First-principles data

r²SCAN predicts that PtRh5B2 [Pmn21] has a net moment per formula unit of 2.09 μB.
r²SCAN predicts that Mo2YN3 [P2/m] has a magnetic moment per formula unit of 0.00 μB.
r²SCAN predicts that Al2CuGe2As5 [Imm2] has a net moment per formula unit of 0.00 μB.
r²SCAN gives Mn2PrSi2 [I4/mmm] (remark: 4f moments left out) a total magnetic moment of 0.00 μB/formula unit.
PBE gives RuCrP [P-62m] a total magnetic moment of 0.86 μB/formula unit.
r2SCAN+rVV10 gives AmRbGeS4 [P21] a magnetic moment of 6.00 μB/formula unit.
r²SCAN gives CuCrSe2 [R3m] a magnetic moment of 3.0 μB per formula unit.
r2SCAN+U gives andradite (Fe2Ca3Si3O12) (remark: in its own antiferromagnetic order) a total magnetic moment of 0.00 μB/formula unit.